Formula, Space group, Theory, Result
hexagonal Zr3CuGa5, P-62m, PET-OMat-S (machine-learned potential), volume of the unit cell 156.4 Å³; number of atoms in the cell 9
Ta5Mo2, R-3m, PET-OMAD-S (machine-learned potential), "unit-cell volume (hexagonal axes, 21 atoms) 354.8 Å³; volume per atom 16.90 Å³"
cubic Hf3Cu, Pm-3m, DFT (PBEsol), unit cell volume (4 atoms) 75.17 Å³
Na2MoO2S2, C2/c, DFT (r2SCAN), cell volume V 587.1 Å³; number of formula units Z 4
C3N, Cmmm, r2SCAN+rVV10, unit cell volume 196.0 Å³; number of atoms in the cell 16
trigonal ZrTaNb, P3m1, SevenNet-0 (machine-learned potential), cell volume V (3 atoms) 59.01 Å³
rhombohedral Bi3AlO6, R3, DFT-LDA, unit cell volume (hexagonal axes) 415.6 Å³; number of formula units Z 3
SnGeSi2O8, Pmmm, rigid-ion Morse (force field), cell volume (12 atoms) 113.9 Å³
tetragonal BaYCuCoO5, P4mm, r2SCAN+U, unit cell volume (Z = 1) 113.9 Å³; volume per atom 12.66 Å³
orthorhombic Gd3SbO7, Cmcm, DFT (r2SCAN), conventional cell volume 603.2 Å³; number of formula units Z 4
monoclinic NbVMo4, P21/m, DFT (PBEsol), conventional cell volume (12 atoms) 182.9 Å³
AsTeSe2, P1, r2SCAN+rVV10, volume of the conventional unit cell (8 atoms) 261.4 Å³
triclinic Sc24CrSe24S23, P1, DFT (r2SCAN), unit cell volume 1516 Å³; number of formula units Z 1
Lu2CoMnO6, P21/c, r2SCAN+U, unit cell volume 213.2 Å³; number of formula units Z 2
rhombohedral InScN2, R3m, DFT-LDA, cell volume V (hexagonal axes) 174.1 Å³; number of formula units Z 3
monoclinic SrPb5Te6, C2/m, MACE-MPA-0 (machine-learned potential), volume of the conventional unit cell 863.2 Å³; number of formula units Z 2
tetragonal Rb2VRh3As4, P42/mcm, r2SCAN+rVV10, volume of the conventional unit cell (20 atoms) 451.4 Å³
Li2CN2, R-3m, PET-MAD-S 1.6 (machine-learned potential), "volume of the unit cell (hexagonal axes, Z = 3) 158.9 Å³"
hexagonal La5Pb3, P63/mcm, PET-MAD-S 1.6 (machine-learned potential), unit-cell volume 563.6 Å³; number of atoms in the cell 16; volume per atom 35.22 Å³
monoclinic CsFeMo2O8, C2/m, r2SCAN+U, cell volume V (24 atoms) 454.3 Å³
WMo2S2Se4, Cm, optB88-vdW, cell volume (Z = 2) 366.7 Å³; volume per atom 20.37 Å³
Hg2MnZnS2Se2, P1, DFT (r2SCAN), conventional cell volume (8 atoms) 197.9 Å³
tetragonal HgAl2O4, P-42m, DFT (PBEsol), unit-cell volume 94.64 Å³; number of atoms in the cell 7
monoclinic NaLi3Sr2Te4, Cm, DFT-LDA, unit cell volume (20 atoms) 566.7 Å³; volume per atom 28.33 Å³